Simulation summary

Formula & Symmetry & Theory & Result \\
\hline
Ca2CoTaO6 & R-3 & r²SCAN+U & volume of the unit cell (hexagonal axes, 30 atoms) 331.8 Å³ \\
V5Si & Cmmm & r²SCAN & cell volume 156.6 Å³; number of atoms in the cell 12; volume per atom 13.05 Å³ \\
Ruddlesden–Popper Ba3Hf2S7 & I4/mmm & r²SCAN+rVV10 & volume of the conventional unit cell (24 atoms) 626.9 Å³ \\
Pt5NiGe3 & Amm2 & r²SCAN & unit cell volume 269.0 Å³; number of atoms in the cell 18; volume per atom 14.95 Å³ \\